Simulation summary

crystal & space group & system & theory & result \\
\hline
YNi4Si6 & I-42m & - & HSE & N(E) within ~0.4 eV of E$_F$ 0.275 states/eV per atom \\
SrPdAgGe2 & I-4m2 & - & r²SCAN & N(E) within ~0.4 eV of E$_F$ 0.423 states/eV per atom \\
TiHfSeTe$_3$ & Pm & - & M11-L & N(E) within ~0.4 eV of E$_F$ 0.377 states/eV per atom \\
Fe$_3$Ti$_3$AsP$_2$ & P$\bar{6}$2m & - & BLYP & N(E) within ~0.4 eV of E$_F$ 0.759 states/eV per atom \\
Ir$_9$CdMg$_2$ & Imm2 & - & r²SCAN & N(E) within ~0.4 eV of E$_F$ 0.559 states/eV per atom; ω$_{max}$(Γ) of the simulation cell 358.6 1/cm; ΔE$_{mix}$ vs. Imm2 MgIr$_3$ and Imm2 CdIr$_3$ -4.886 meV atom⁻¹ \\
LaMg$_6$Ca & P$\bar{6}$m2 & neutral magnesium on the lanthanum site, calculated in a cell of 48 atoms & r²SCAN & N(E) within ~0.4 eV of E$_F$ 0.659 states/eV per atom \\
indium & R$\bar{3}$m & - & TASK & N(E) within ~0.4 eV of E$_F$ 0.344 states/eV per atom \\
HfPd6Al & P4/mmm & Zn substituting for Pd (next to 4 Hf and 8 Pd), 1 in 24 & GGA-PBEsol & N(E) within ~0.4 eV of E$_F$ 0.237 states/eV per atom \\
Cu4 Ga4 S1 Se1 Te6 & Pm & - & DFT-LDA & N(E) within ~0.4 eV of E$_F$ 0.426 states/eV per atom \\
InAl2NAs2 & Cm & - & r2SCAN+rVV10 & N(E) within ~0.4 eV of E$_F$ 0.054 states/eV per atom \\
AlNb$_4$C$_2$As & P$\bar{6}$m2 & neutral arsenic vacancy, calculated in a cell of 32 atoms & r²SCAN & N(E) within ~0.4 eV of E$_F$ 0.400 states/eV per atom \\
V$_3$Nb$_2$HfN$_6$ & P312 & - & DFT-LDA & N(E) within ~0.4 eV of E$_F$ 0.469 states/eV per atom; largest single-site spin moment (m$_{max}$) 0.000 Bohr magnetons \\